Simulation summary

LiAlHO [Cm] | r2SCAN+rVV10 | D_calc: 2.32 g cm⁻³ | ΔE vs. competing phases: 51 meV per atom | atomisation energy per atom: 4.24 eV/atom | Fermi-level density of states: 0.07 per eV per atom
tr3-CaSi2 | r²SCAN | D_calc: 2.38 g cm⁻³ | ΔE vs. competing phases: -16 meV per atom | atomisation energy per atom: 4.24 eV/atom | Fermi-level density of states: 0.22 per eV per atom; vs experimental value: CaSi2 (C12, R-3m): density 2.5 g/cm³
a-Te0.3Sb0.28Ge0.22Si0.2 | r2SCAN+rVV10 (remark: a learned potential made the glass) | material density: 5.21 g cm⁻³
CrB-type SrSi [Cmcm, No. 63] | r²SCAN | D_calc: 3.47 g cm⁻³ | ΔE vs. competing phases: -50 meV per atom | atomisation energy per atom: 3.78 eV/atom | Fermi-level density of states: 0.28 per eV per atom; vs experimental value: density 3.39 g/cm³ (CrB type (CaSi isotype), single crystal)
monoclinic RbBiCl4 [C2/c, No. 15] | r2SCAN+rVV10 | D_calc: 3.54 g cm⁻³
hexagonal Ni3GeS5 [P63mc, No. 186] | r2SCAN+rVV10 | D_calc: 4.52 g cm⁻³ | ΔE vs. competing phases: 78 meV per atom | atomisation energy per atom: 4.20 eV/atom | Fermi-level density of states: 0.16 per eV per atom
monoclinic C20H28I2O4 [P21/c, No. 14] | rVV10 | D_calc: 1.805 g cm⁻³ | ⟨dNN⟩: 1.210 angstrom | unit cell dimension b: 14.43 angstrom | angle β between the conventional lattice vectors a and c: 106.4 degrees | mean distance between the I site and its first-shell neighbors: 2.128 angstrom
Fe0.73B0.22Si0.05 amorphous alloy | r²SCAN (remark: a learned potential made the glass) | material density: 7.10 g cm⁻³
Fe4Co5 [I4/mmm] | r²SCAN | D_calc: 8.41 g cm⁻³ | ΔE vs. competing phases: 51 meV per atom | atomisation energy per atom: 4.84 eV/atom | Fermi-level density of states: 0.60 per eV per atom
cubic CuCo4InSe8 [F-43m, No. 216] | r²SCAN | D_calc: 6.52 g cm⁻³ | ΔE vs. competing phases: 29 meV per atom | atomisation energy per atom: 3.63 eV/atom
Ni2AgSn [P63/mmc] | r²SCAN | D_calc: 9.425 g cm⁻³ | ⟨dNN⟩: 2.552 angstrom | unit-cell edge length a: 4.235 angstrom | c: 7.804 angstrom | average distance from the Ag site to its 8 nearest neighbors: 2.723 angstrom
a-Se0.4Ge0.34Sb0.19As0.07 | a learned potential | mass density ρm: 4.969 g cm⁻³ | atom density: 35.345 atoms/nm³ | mean coordination number ⟨r⟩: 3.064
orthorhombic Fe2MoO4 [Imma, No. 74] | r²SCAN | D_calc: 5.82 g cm⁻³ | ΔE vs. competing phases: 121 meV per atom | atomisation energy per atom: 5.36 eV/atom
rhombohedral ZrTaC2 [R-3m, No. 166] | r²SCAN | D_calc: 10.26 g cm⁻³ | ΔE vs. competing phases: -13 meV per atom | atomisation energy per atom: 8.12 eV/atom | Fermi-level density of states: 0.27 per eV per atom
tetragonal MgGa2SiAs4 [I-42m, No. 121] | r2SCAN+rVV10 | D_calc: 4.46 g cm⁻³ | ΔE vs. competing phases: 15 meV per atom | atomisation energy per atom: 3.53 eV/atom
a-InGaZnOx (In:Ga:Zn = 40:32:28) | r2SCAN+rVV10 (remark: a learned potential made the glass) | material density: 6.15 g cm⁻³